Computed values

HSE06+SOC run on SrAl2Si2 (P-3m1) finished: thermopower S (undoped, T = 300 K) = -48 μV/K, thermopower S (undoped, T = 600 K) = -61 μV/K, thermopower S (undoped, T = 900 K) = -67 μV/K
r2SCAN+SOC run on Hg4SeS3 (Pmn21) (remark: The undoped crystal's own electrons and holes change the coefficient by 10 μV/K or more up to 10¹⁹ per cm³ at 300 K, up to 10²⁰ at 600 K and up to 10²⁰ at 900 K, and the second set's often at heavier doping and lower temperature too. Those values, of which some even have their sign reversed, hang on the overlap, and on giving electrons and holes the same relaxation time. r2SCAN can close a real gap) finished: intrinsic a-axis thermopower at 300 K = -53 μV/K, intrinsic a-axis thermopower at 600 K = -54 μV/K, intrinsic a-axis thermopower at 900 K = -54 μV/K, undoped b-axis Seebeck coefficient at 300 K = -56 μV/K, undoped b-axis Seebeck coefficient at 600 K = -56 μV/K, undoped b-axis Seebeck coefficient at 900 K = -55 μV/K
HSE06+SOC run on TaSiAs (P4/nmm) finished: intrinsic a-axis thermopower at 300 K = 19 μV/K, intrinsic a-axis thermopower at 600 K = 15 μV/K, intrinsic a-axis thermopower at 900 K = 13 μV/K, intrinsic c-axis thermopower at 300 K = -14 μV/K, intrinsic c-axis thermopower at 600 K = -25 μV/K, intrinsic c-axis thermopower at 900 K = -28 μV/K
HSE06+SOC run on Cu2CdGeTe2S2 (Fmm2) finished: intrinsic a-axis thermopower at 600 K = 24 μV/K, intrinsic a-axis thermopower at 900 K = 33 μV/K, undoped b-axis Seebeck coefficient at 600 K = -639 μV/K, undoped b-axis Seebeck coefficient at 900 K = -460 μV/K, intrinsic c-axis thermopower at 600 K = -460 μV/K, intrinsic c-axis thermopower at 900 K = -348 μV/K